Simulation summary

Within rVV10, a 2D form of ZrSnS₄ (P2₁/m, no. 11) (1 layer thick) is found to have an energy of cleavage of 0.35 J/m^2.
Within r2SCAN+D3(BJ)-ATM, a 2D form of MgMoO₄ (C2/c, no. 15) (1 layer thick) is found to have an energy of cleavage of 0.34 J/m^2.
A 2D form of LuInI₆ (C2, no. 5) (1 layer thick) was studied in PET-MAD-S 1.6+D3(BJ) (machine-learned potential), where its energy of cleavage equals 0.19 J/m^2.
Within DFT (LDA), a 2D form of Bi₃Se₄ (R3̄m, no. 166) (thickness of 2 layers) is found to have an energy of cleavage of 0.29 J/m^2.
A 2D form of Bi₂Sb₄Se₃Te₆ (Cm, no. 8) (thickness of 2 layers) was studied in r2SCAN+D3(BJ), where its energy of cleavage equals 0.32 J/m^2.
Within rVV10, a 2D form of BiSF (Pnma, no. 62) (1 layer thick) is found to have an energy of cleavage of 0.77 J/m^2.
Within HSE06+D3, a sheet of AgGaP2Se6 (P-31c) (2 layers) is found to have an energy of cleavage of 0.22 J/m^2.
Within r2SCAN+D3(BJ), a sheet of PdF4 (Cmce) (2 layers) is found to have an energy of cleavage of 0.30 J/m^2.